{"formula": "tetragonal Cs2InH5", "sg": "P4/mmm", "xc": "MACE-MPA-0 (machine-learned potential)", "conventional cell volume [Å³]": 178.7, "number of formula units Z": 1}
{"formula": "tetragonal Zr2IrSn", "sg": "P4/mmm", "xc": "r2SCAN meta-GGA", "unit cell volume (Z = 1) [Å³]": 79.08, "volume per atom [Å³]": 19.77}